Simulation summary

(010) Sn₂La₅Ge surface [#55], thickness t = 19.0 Å
functional: r²SCAN+rVV10
remark: doubtful: it includes the strain energy of another functional's geometry
surface energy σ: 1.06 J/m2

rock-salt SnTe [Fm-3m], (100) surface, ending in SnTe over SnTe
functional: r²SCAN+rVV10
surface energy σ: 0.34 J/m2

MnCu7Al2Si2 [P2/c], (210) surface
functional: r2SCAN
surface energy σ: 1.24 J/m2

(112̄0) Hf₂Te₃ surface [#148], thickness t = 10.3 Å
functional: r2SCAN
surface energy σ: 0.59 J/m2

(101̄4) InZn₇Mg₆Te₇Se₇ surface [#146]
functional: r2SCAN
remark: may be polar
surface energy σ: 0.51 J/m2

(101̄2) Ba₂O surface [#164]
functional: r²SCAN+rVV10
surface energy σ: 0.39 J/m2

(101̄0) NiAs-type CoSe surface [#194], outermost layer Se, subsurface 2 Co
functional: r2SCAN
surface energy σ: 0.72 J/m2

(001) C₂H₂AgClN₂S₂ surface [#19], outermost layer S, subsurface Ag
functional: r²SCAN+rVV10
surface energy σ: 0.34 J/m2

(100) V₉Nb₂SiB₆ surface [#124]
functional: r2SCAN
surface energy σ: 3.39 J/m2

NaCa4B3N6 [Im-3m], (100) surface
functional: r2SCAN
surface energy σ: 1.30 J/m2

(101̄0) Nb₄CN₃ surface [#156]
functional: PBEsol
surface energy σ: 2.19 J/m2

(103) Ni₂YSi₂ surface [#139], outermost layer Ni, subsurface Si
functional: r2SCAN
surface energy σ: 1.58 J/m2